First-principles data

Li2 Mg1 Se4 Ti1 (I-4); r2SCAN; formation energy per atom -1.3 eV/atom
ordered ZnTe0.8Se0.2 (P3m1); r2SCAN+rVV10; formation energy per atom -0.6 eV/atom
Ir2 La2 Zn3 (C2/m); r2SCAN; formation energy per atom -0.6 eV/atom
Cr1 O6 Pd1 Sb1 (P42nm); r2SCAN+U; formation energy per atom -1.5 eV/atom
ZrTaN3 (Ibca); r2SCAN; formation energy per atom -1.5 eV/atom
Ag1 Au6 Mg5 (Immm); r2SCAN; formation energy per atom -0.5 eV/atom
LaPt (Cmcm), on the r2SCAN structure; RPA; formation energy per atom -1.1 eV/atom [measured: formation enthalpy = -199 kJ/mol (298 K, high temperature calorimetry)]
Mg3 Sc1 Sn4 Sr2 (P-4m2); r2SCAN; formation energy per atom -0.5 eV/atom
Ti3Ir2Ga3 (P-62m); SevenNet-l3i5 (machine-learned potential); formation energy per atom -0.6 eV/atom
Ge6 Sc1 V6 (P6/mmm); r2SCAN; formation energy per atom -0.5 eV/atom
Br7 Pb3 Rb1 (C2/m); r2SCAN+rVV10; formation energy per atom -1.2 eV/atom
Ca2NAt (R-3m); r2SCAN; formation energy per atom -1.2 eV/atom